Calculated properties

With r²SCAN, we obtain for In8ZnCa2 (space group P4/mmm) a partial DOS of Ca 3d states at E_F per eV and Ca atom of 0.38, a partial DOS of Zn 3d states at E_F per eV and Zn atom of 0.015, a partial DOS of In 5s states at E_F per eV and In atom of 0.11 and a partial DOS of In 5p states at E_F per eV and In atom of 0.34.